Simulation summary

We ran PBEsol+DMFT on a thin (100)-oriented layer of dinickel silicide (Ni2Si) (ca. 8 Å thick) and found that its electronic specific heat coefficient C_el/T is 2.700 mJ/(mol K²).

We ran r²SCAN on tetragonal Ag4Ba2InSn3 (P-4m2) and found that its energy above the convex hull is 22 meV atom⁻¹, its energy of cohesion is 3.18 eV per atom, its D(E_F) is 0.46 per eV per atom, its bare electronic specific heat coefficient γ is 10.9 mJ/(mol K²), its crystal density is 7.28 g/cm3 and its E_form (SOC) is -0.409 eV per atom.

We ran PBEsol+DMFT on tetragonal Ga3LaNi (I4mm) (under uniaxial strain of -0.75% in the [001] direction) and found that its electronic specific heat coefficient C_el/T is 5.615 mJ/(mol K²).

We ran PBEsol+DMFT on cubic GaIrRuV (F-43m) and found that its electronic specific heat coefficient C_el/T is 20.524 mJ/(mol K²).

We ran PBEsol+DMFT on Y2ZnNiB2N2 (P-4m2) and found that its electronic specific heat coefficient C_el/T is 7.120 mJ/(mol K²).

When monoclinic Ir2La8Rh3 (C2/m) is calculated with r²SCAN, the energy above the convex hull is 23 meV atom⁻¹, the energy of cohesion is 5.46 eV per atom, the D(E_F) is 0.72 per eV per atom, the bare electronic specific heat coefficient γ is 22.0 mJ/(mol K²), the crystal density is 7.29 g/cm3 and the E_form (SOC) is -0.672 eV per atom.

When rhombohedral HfIn3Se8Y3 (R-3m) is calculated with r2SCAN+rVV10, the heat capacity at constant volume (50 K) is 172 J/(mol K), the heat capacity at constant volume (100 K) is 290 J/(mol K), the heat capacity at constant volume (200 K) is 350 J/(mol K), the heat capacity at constant volume (298 K) is 363 J/(mol K), the heat capacity at constant volume (600 K) is 370 J/(mol K) and the heat capacity at constant volume (1000 K) is 374 J/(mol K).

When orthorhombic dicobalt silicide (Co2Si) (Pnma) is calculated with PBEsol+DMFT, the electronic specific heat coefficient C_el/T is 13.311 mJ/(mol K²).

When tetragonal CrV8 (I4/mmm) is calculated with PBEsol+DMFT, the electronic specific heat coefficient C_el/T is 40.833 mJ/(mol K²).

We ran PBEsol+DMFT on orthorhombic Co2SnZr2 (Cmmm) and found that its electronic specific heat coefficient C_el/T is 12.160 mJ/(mol K²).

We ran PET-OMAD-S (machine-learned potential) on orthorhombic hafnium germanate (HfGeO4) (Cmmm) and found that its minimum optical phonon frequency ω_min at the Γ point (imaginary modes negative) is 113.8 1/cm, its mean coefficient of linear thermal expansion at T = 300 K is 3.791 ppm/K, its overall Grueneisen parameter (T = 300 K) is 0.871, its constant-pressure heat capacity (Cp) at 300 K is 113.22 J/(mol K) and its entropy at 298.15 K is 110.88 J/(mol K).

We ran r²SCAN on tetragonal MgRh2Sc (P4/mmm) and found that its energy above the convex hull is 1 meV atom⁻¹, its energy of cohesion is 4.99 eV per atom, its D(E_F) is 0.36 per eV per atom, its bare electronic specific heat coefficient γ is 3.40 mJ/(mol K²) and its crystal density is 7.32 g/cm3.

When orthorhombic MoW3 (Immm) is calculated with r²SCAN, the heat capacity at constant volume (50 K) is 21.2 J/(mol K), the heat capacity at constant volume (100 K) is 60.8 J/(mol K), the heat capacity at constant volume (200 K) is 87.2 J/(mol K), the heat capacity at constant volume (298 K) is 94.0 J/(mol K), the heat capacity at constant volume (600 K) is 98.4 J/(mol K) and the heat capacity at constant volume (1000 K) is 99.2 J/(mol K).

When tetragonal FNiO3Sr2 (I4mm) is calculated with r2SCAN+U, the energy above the convex hull is 36 meV atom⁻¹, the D(E_F) is 0.24 per eV per atom, the bare electronic specific heat coefficient γ is 3.92 mJ/(mol K²) and the crystal density is 5.39 g/cm3.

When orthorhombic Ca3Pd4Sn4 (Immm) is calculated with r²SCAN, the energy above the convex hull is 69 meV atom⁻¹, the energy of cohesion is 3.96 eV per atom, the D(E_F) is 0.47 per eV per atom, the bare electronic specific heat coefficient γ is 12.2 mJ/(mol K²), the crystal density is 6.65 g/cm3 and the E_form (SOC) is -0.709 eV per atom.

We ran r2SCAN, harmonic on monoclinic CuScTe3Zn (C2/m) (element: Cu) and found that its r2SCAN ratio of the top to the bottom of the first phonon gap (1 if gapless) is 1, its ZPVE (r²SCAN) is 23.5 meV atom⁻¹, its S_vib(298 K, r2SCAN) is 243.6 J/(mol K), its centroid of the Cu-projected phonon DOS calculated with r2SCAN is 116 1/cm, its copper mean force constant ⟨F⟩ calculated with r2SCAN is 57 N/m and its one-dimensional root-mean-square displacement of copper at 0 K from r2SCAN is 0.0523 Å.